Simulation summary

At the r2SCAN+rVV10 level, La$_4$GeAs$_2$S (space group P2/m, monoclinic) shows a lanthanum 5d density of states at the Fermi energy per eV per lanthanum atom of 0.12, a lanthanum 4f density of states at the Fermi energy per eV per lanthanum atom of 0.024, a germanium 4s density of states at the Fermi energy per eV per germanium atom of 0.001, a germanium 4p density of states at the Fermi energy per eV per germanium atom of 0.28, an arsenic 4s density of states at the Fermi energy per eV per arsenic atom of 0.001 and an arsenic 4p density of states at the Fermi energy per eV per arsenic atom of 0.065.
At the r2SCAN level, Ca2Cu3 (space group Immm) shows a calcium 3d density of states at the Fermi energy per eV per calcium atom of 0.46 and a copper 3d density of states at the Fermi energy per eV per copper atom of 0.069.
At the r2SCAN level, MgAl$_2$(PO$_4$)$_3$ (space group Cc, monoclinic) shows an aluminum 3p density of states at the Fermi energy per eV per aluminum atom of 0.004, a phosphorus 3p density of states at the Fermi energy per eV per phosphorus atom of 0.005 and an oxygen 2p density of states at the Fermi energy per eV per oxygen atom of 0.49.
According to r2SCAN, HfNiCuIn (space group F-43m) has a hafnium 5d density of states at the Fermi energy per eV per hafnium atom of 0.66, a nickel 3d density of states at the Fermi energy per eV per nickel atom of 0.39, a copper 3d density of states at the Fermi energy per eV per copper atom of 0.12, an indium 5s density of states at the Fermi energy per eV per indium atom of 0.011 and an indium 5p density of states at the Fermi energy per eV per indium atom of 0.21.
According to r2SCAN, Cu$_2$InSi (space group P2$_1$/m, monoclinic) has a copper 3d density of states at the Fermi energy per eV per copper atom of 0.093, an indium 5s density of states at the Fermi energy per eV per indium atom of 0.092, an indium 5p density of states at the Fermi energy per eV per indium atom of 0.24 and a silicon 3p density of states at the Fermi energy per eV per silicon atom of 0.39.
According to r2SCAN+rVV10, SrPdBi$_2$ (space group Cmcm, orthorhombic) has a strontium 4d density of states at the Fermi energy per eV per strontium atom of 0.24, a palladium 4d density of states at the Fermi energy per eV per palladium atom of 0.28, a bismuth 6s density of states at the Fermi energy per eV per bismuth atom of 0.036 and a bismuth 6p density of states at the Fermi energy per eV per bismuth atom of 0.43.
At the r2SCAN+rVV10 level, Bi2Sb2Te3 (space group R-3m) shows a bismuth 6s density of states at the Fermi energy per eV per bismuth atom of 0.002, a bismuth 6p density of states at the Fermi energy per eV per bismuth atom of 0.016, an antimony 5s density of states at the Fermi energy per eV per antimony atom of 0.001, an antimony 5p density of states at the Fermi energy per eV per antimony atom of 0.062, a tellurium 5s density of states at the Fermi energy per eV per tellurium atom of 0.005 and a tellurium 5p density of states at the Fermi energy per eV per tellurium atom of 0.020.
At the r2SCAN+rVV10 level, CdGeBi$_2$ (space group I$\bar{4}$2d, tetragonal) shows a cadmium 4d density of states at the Fermi energy per eV per cadmium atom of 0.003, a germanium 4s density of states at the Fermi energy per eV per germanium atom of 0.017, a germanium 4p density of states at the Fermi energy per eV per germanium atom of 0.027, a bismuth 6s density of states at the Fermi energy per eV per bismuth atom of 0.004 and a bismuth 6p density of states at the Fermi energy per eV per bismuth atom of 0.090.
At the r2SCAN level, Co$_2$Al$_2$Si (space group P$\bar{3}$m1, trigonal) shows a cobalt 3d density of states at the Fermi energy per eV per cobalt atom of 1.02, an aluminum 3p density of states at the Fermi energy per eV per aluminum atom of 0.23 and a silicon 3p density of states at the Fermi energy per eV per silicon atom of 0.19.
According to r2SCAN, La2MgIr3Sn4 (space group P-4m2) has a lanthanum 5d density of states at the Fermi energy per eV per lanthanum atom of 0.72, a lanthanum 4f density of states at the Fermi energy per eV per lanthanum atom of 0.094, an iridium 5d density of states at the Fermi energy per eV per iridium atom of 0.67, a tin 5s density of states at the Fermi energy per eV per tin atom of 0.028 and a tin 5p density of states at the Fermi energy per eV per tin atom of 0.44.
According to r2SCAN+U, Mn$_6$SbO$_{12}$ (space group R$\bar{3}$, rhombohedral) has a manganese 3d density of states at the Fermi energy per eV per manganese atom of 0.23, an antimony 5s density of states at the Fermi energy per eV per antimony atom of 0.002, an antimony 5p density of states at the Fermi energy per eV per antimony atom of 0.013 and an oxygen 2p density of states at the Fermi energy per eV per oxygen atom of 0.19.
According to r2SCAN+rVV10, NiVTe$_2$ (space group Cmce, orthorhombic) has a nickel 3d density of states at the Fermi energy per eV per nickel atom of 0.31, a vanadium 3d density of states at the Fermi energy per eV per vanadium atom of 0.42, a tellurium 5s density of states at the Fermi energy per eV per tellurium atom of 0.004 and a tellurium 5p density of states at the Fermi energy per eV per tellurium atom of 0.15.